r²SCAN run on Li5IrO4 (C2/m) (remark: other calculations of this phase find no net moment) finished: total magnetic moment = 2.0 μB per formula unit
r²SCAN run on zinc-blende HgSe (F-43m) finished: total magnetic moment = 0.00 μB per formula unit
rev-vdW-DF2 run on CdHg₂ (I4/mmm) finished: total spin moment = 0.00 μB per formula unit
r²SCAN run on NiSmSb₂ (P4/nmm) (remark: 4f moments left out) finished: total spin moment = 0.00 μB/formula unit
r²SCAN+rVV10 run on NbTl₃S₄ (I-43m) finished: net magnetic moment = 0.00 μB/formula unit
r²SCAN run on CoMnGe (P6₃mc) (remark: the magnetic order is undecided) finished: magnetic moment = 0.00 μB per formula unit
r²SCAN run on Pt₂CuTe₂ (R-3m) finished: total spin moment = 0.00 μB per formula unit
r²SCAN run on CuBTeSe (Cc) finished: magnetic moment per formula unit = 0.00 μB
PBEsol run on BiVTe (Pmn2₁) (remark: not the ground state) finished: net moment per formula unit = 1.99 μB
PBE run on HgK₄As₂ (R-3m) finished: total magnetic moment = 0.00 μB per formula unit
PBEsol run on BaCuCrTe3 (P21/m) (remark: other calculations of this phase find no net moment) finished: total magnetic moment = 2.98 μB/formula unit
HSE06 run on D019 GaFe₃ finished: net magnetisation per formula unit = 8.71 μB
PBEsol run on FeAlCu₂S₄ (I-4) (remark: another spin order may be lower) finished: magnetic moment per formula unit = 4.41 μB
r²SCAN run on KMgBi (P4/nmm) finished: magnetic moment = 0.00 μB/formula unit
r²SCAN+rVV10 run on Bi₇Cs₃Se₁₂ (Cm) finished: total spin moment = 0.00 μB/formula unit
r²SCAN run on BAsO₃ (Cc) finished: net magnetic moment = 0.00 μB/formula unit